DFT results

| Formula | Space group | Theory | Result | measured |
|---|---|---|---|---|
| LaAu₂ThN₂ | P4mm | r²SCAN | density 10.15 g/cc; E_hull (compound itself excluded from the hull) 44 meV per atom; cohesive energy of the solid 5.59 eV per atom; density of states at the Fermi level 0.24 per eV per atom | - |
| NaAl(CO₃)(OH)₂ | Imma | r²SCAN | density 2.45 g/cc; E_hull (compound itself excluded from the hull) -11 meV per atom; cohesive energy of the solid 5.09 eV per atom | density 2.44 g/cm³ (dawsonite, specific gravity) |
| RbPaF₆ | Cmme | r²SCAN+rVV10 | density 4.85 g/cc; E_hull (compound itself excluded from the hull) 81 meV per atom; cohesive energy of the solid 5.42 eV per atom | - |
| CaCu₂S₂ | P3̄m1 | r²SCAN+rVV10 | density 4.55 g/cc; E_hull (compound itself excluded from the hull) 16 meV per atom; cohesive energy of the solid 4.44 eV per atom | - |
| cubic LuH₂ | - | r²SCAN | density 9.45 g/cc; cohesive energy of the solid 3.76 eV per atom; density of states at the Fermi level 0.18 per eV per atom | density 9.22 g/cm³ (fluorite) |
| LiMg₂In | Pmmn | GGA-PBE | density 3.33 g/cc; E_hull (compound itself excluded from the hull) -7 meV per atom; cohesive energy of the solid 1.90 eV per atom; density of states at the Fermi level 0.25 per eV per atom | - |
| Mg8PbGe3 | Pm-3m | GGA-PBEsol | density 3.785 g/cc; average nearest-neighbor distance 2.792 Å; lattice parameter a 6.478 Å; average distance from Pb to its 8 nearest neighbors 2.868 Å; average distance from Ge to its 8 nearest neighbors 2.785 Å | - |
| Be₂As₂O₇ | Cm | r²SCAN+rVV10 | density 3.94 g/cc; E_hull (compound itself excluded from the hull) 139 meV per atom; cohesive energy of the solid 4.88 eV per atom | - |
| Sb₆Te₇Se₂ | P3̄m1 | r²SCAN+D4 | density 6.23 g/cc; E_hull (compound itself excluded from the hull) 23 meV per atom; density of states at the Fermi level 0.01 per eV per atom | - |
| Sr₂C₆P | P6̄m2 | r²SCAN+rVV10 | density 3.34 g/cc; E_hull (compound itself excluded from the hull) 53 meV per atom; cohesive energy of the solid 6.37 eV per atom; density of states at the Fermi level 0.18 per eV per atom | - |
| ZnSi₄P₄Br₂ | Pm | r²SCAN+rVV10 | density 3.22 g/cc; E_hull (compound itself excluded from the hull) 74 meV per atom; cohesive energy of the solid 3.80 eV per atom | - |
| Zr₃AlC₂ MAX phase | - | GGA-PBE | density 5.61 g/cc; E_hull (compound itself excluded from the hull) -9 meV per atom; cohesive energy of the solid 7.05 eV per atom; density of states at the Fermi level 0.29 per eV per atom | density 5.77 g/cm³ (theoretical density from lattice parameters) |
| WSb2O7 | Pc | r²SCAN | density 7.04 g/cc; E_hull (compound itself excluded from the hull) 39 meV per atom; cohesive energy of the solid 5.08 eV per atom | - |
| FeOF | Pmn2₁ | r²SCAN+rVV10 | density 4.66 g/cc; E_hull (compound itself excluded from the hull) -2 meV per atom; cohesive energy of the solid 5.03 eV per atom | FeOF (rutile, P42/mnm): density 4.55 g/cm³ (single crystal, X-ray density, X-ray cell) |
| Ca₂LaPtGe₂ | Pnma | r²SCAN | density 5.98 g/cc; cohesive energy of the solid 4.49 eV per atom; density of states at the Fermi level 0.395 per eV per atom | - |
| Sc₃RhO₆ | R3 | r²SCAN+rVV10 | density 4.89 g/cc; E_hull (compound itself excluded from the hull) 54 meV per atom; cohesive energy of the solid 6.67 eV per atom | - |